HSE06 hybrid DFT predicts that copper gallium telluride in I-42d has a calculated spin-orbit-corrected bandgap E_g of 1.21 eV. In experiments on it, the band gap is 1.24 eV (300 K, p-type).
r2SCAN+rVV10 predicts that PbBa4TeBr2 in P2/m has a N(E_F) with SOC of 0.28 per eV per atom.
r2SCAN+rVV10 predicts that AgAuTe2S2 in P2/c has an elastic stiffness C44 of 18.9 GPa, an elastic stiffness C55 of 27.0 GPa, an elastic stiffness C66 of 20.7 GPa, an elastic stiffness C15 of -0.3 GPa, an elastic stiffness C25 of -6.4 GPa and an elastic stiffness C35 of 2.9 GPa.
r2SCAN meta-GGA predicts that TaAg3F8 in C2/c has an elastic stiffness C11 of 80.4 GPa, an elastic stiffness C12 of 51.5 GPa, an elastic stiffness C13 of 63.8 GPa, an elastic stiffness C22 of 57.0 GPa, an elastic stiffness C23 of 64.5 GPa and an elastic stiffness C33 of 92.2 GPa.
r2SCAN meta-GGA predicts that KBiSO4Cl2 in P2_12_12_1 has an energy above the ground-state hull of 0.0 meV atom⁻¹, a crystal binding energy relative to isolated atoms of 3.87 eV per atom, a density ρ of 3.85 g cm⁻³ and an E_form (SOC) of -1.588 eV per atom.
r2SCAN meta-GGA gives RuMo2B2 in Pnnm a volume of 11.0 Å3/atom.
r2SCAN meta-GGA gives the (0001) facet of Mg2NF in R-3m (remark: may be polar) a surface energy σ of 1.31 J/m².
GGA-PBEsol predicts that stannite Cu2ZnGeS4 in I-42m (+2.4% uniaxial strain along [001]) has a min. optical phonon freq. at Γ (imag. as negative) of 81.89 cm⁻¹.
r2SCAN meta-GGA gives CuPdAs in I4mm a nearest-neighbour bond length d(Cu–As) of 2.47 Å and a nearest-neighbour bond length d(Pd–Cu) of 2.61 Å.
r2SCAN with spin–orbit coupling gives Pd14FeTi in P4/mmm a spin part of the magnetisation of 0.26 T.
r2SCAN meta-GGA gives InPt4Zr in Cmcm an ε′(633 nm) of 8.4 and an Im(ε) at 633 nm of 25.
AM05 gives copper iron selenide in P-42m a site-resolved spin magnetic moment of Fe of 2.50 Bohr magnetons.
r2SCAN+rVV10 with HSE06 band edges predicts that Cd2TeSe in P-4m2 has a p-type Fermi-level pinning energy relative to the valence band maximum of -0.19 eV and an n-type pinning energy below the conduction band minimum of -0.69 eV.
PBEsol+D3(BJ) gives InS in P63/mmc an average electron effective mass of 0.16 m0. Experimentally, InS (orthorhombic, Pnnm) has an electron mass of 0.4 m_e.
r2SCAN meta-GGA gives Na2RhO3 in C2/m a bare plasma frequency ω_pl of 0.50 eV, an rms electron group velocity at E_F of 1.23 ×10⁵ m/s, a ρ·λ of 284 ×10⁻¹⁶ Ω m², a smallest intraband plasma frequency of 0.18 eV, a largest principal plasma frequency of 0.60 eV and a resistivity–mean free path product along the best axis of 203 ×10⁻¹⁶ Ω m².
r2SCAN+rVV10 predicts that Tl2TeBr6 in P4/mnc has an energy separation between the two highest valence bands of 0.00 eV.
r2SCAN meta-GGA predicts that AlMnSi in Pnma has a modulus of rigidity (G) of 155 GPa, a Young's modulus E of 365 GPa, a Poisson's ratio ν of 0.18, a density ρ of 5.14 g cm⁻³, a bulk modulus under hydrostatic loading of 191 GPa and a universal anisotropy of 0.50.
r2SCAN meta-GGA gives FeMnGdSi2 in I-4m2 a nearest-neighbour bond length d(Fe–Si) of 2.41 Å, a nearest-neighbour bond length d(Mn–Si) of 2.41 Å and a nearest-neighbour bond length d(Gd–Si) of 3.04 Å.
r2SCAN meta-GGA gives Ga5Ru2Sr in Immm a D(E_F) of 0.49 per eV per atom.
r2SCAN meta-GGA gives YVOSe2 in C2/m (at 600 K) a 50% thermal conductivity accumulation frequency of 59 cm⁻¹ and a 90% thermal conductivity accumulation frequency of 158 cm⁻¹.
HSE06 hybrid DFT predicts that Pd6Sn2Si in P-62m has a calculated bandgap energy of 0.00 eV.
r2SCAN meta-GGA predicts that Al4CuCa2Ge2 in I4/mmm has a calculated bandgap energy of 0.00 eV.
r2SCAN meta-GGA predicts that Ta3InN6 in P2_1/m has a volume of 10.6 Å3/atom.
r2SCAN meta-GGA gives CaGeSeO6 in P-31c a main component V_zz of the EFG tensor at Ca of -2.38 ×10²¹ V/m², an asymmetry parameter η of the Ca EFG tensor of 0.00, an absolute value of the nuclear quadrupole coupling constant of calcium of 2.35 MHz, a maximum calcium nuclear quadrupole resonance (NQR) frequency of 0.504 MHz, a main component V_zz of the EFG tensor at Ge of 2.07 ×10²¹ V/m² and an asymmetry parameter η of the Ge EFG tensor of 0.00.